1. CoTa$_2$ [I4/mcm]: PBE cell volume (Z = 4) 186.7 Å³, volume per atom 15.56 Å³